Computed values

Hf2CoP [P21/m]
functional: DFT (r2SCAN)
volume: 16.0 Å³ per atom

RuCo2Ga [Fm-3m, #225]
functional: PET-OMat-S (machine-learned potential)
volume: 12.6 Å³ per atom

C4H4As8 [P21/c, #14]
functional: rVV10
energy of formation: 0.21 eV per atom

Na2S·5H2O [Cmcm, #63]
functional: r²SCAN and r²SCAN+rVV10
electronic permittivity: 2.59
ionic permittivity: 2.98
refractive index: 1.61
birefringence: 0.111
reflectance below the gap: 0.055
electronic polarisability: 13.9 Å³ per formula unit

Sc5Te2 [Cmcm, #63]
functional: DFT (r2SCAN)
electrons per atom (filled shells, Sc 3d): 2.1
band centre from the Fermi level (filled shells, Sc 3d): -1.43 eV
electrons per atom (filled shells, Te 5s): 1.7
band centre from the Fermi level (filled shells, Te 5s): -13.06 eV
electrons per atom (filled shells, Te 5p): 4.5
band centre from the Fermi level (filled shells, Te 5p): -4.87 eV

LiNpClF4 [C2/m, #12]
functional: r²SCAN+U
electrons per atom (filled shells, Np 6d): 1.2
band centre from the valence band top (filled shells, Np 6d): -4.02 eV
electrons per atom (filled shells, Np 5f): 3.6
band centre from the valence band top (filled shells, Np 5f): -0.93 eV
electrons per atom (filled shells, Cl 3p): 5.3
band centre from the valence band top (filled shells, Cl 3p): -1.40 eV

Ti2MoFe [Pmma, #51]
functional: DFT (r2SCAN)
volume: 14.6 Å³ per atom

Li2IrO3 [P-1, #2]
functional: DFT (r2SCAN)
density: 7.91 g/cm³
energy above competing phases: -5 meV/atom
cohesive energy: 4.69 eV/atom

Y4Pd2In5 [P2/m, #10]
functional: DFT (r2SCAN)
volume: 24.4 Å³ per atom

LaCu2Zn5 [Immm, #71]
functional: DFT (r2SCAN)
field gradient Vzz (La): -10.3 ×10²¹ V/m²
field gradient's asymmetry (La): 0.97
quadrupole coupling size (La): 51.4 MHz
highest NQR line (La): 9.91 MHz
field gradient Vzz (Cu): -0.85 ×10²¹ V/m²
field gradient's asymmetry (Cu): 0.28

a-SiO2-Al2O3-MgO (20.5 mol% Al2O3 and 13.3 mol% MgO, balance SiO2)
functional: r²SCAN+rVV10
remark: a learned potential made the glass
density: 2.558 g/cm³
Young's modulus: 85.537 GPa
mean coordination of the cations: 4.188
mean bond length: 1.731 Å
formation energy: -3.029 eV/atom

InAl2NP2 [P3m1]
functional: hybrid DFT (HSE06)
calculated band gap: 0.00 eV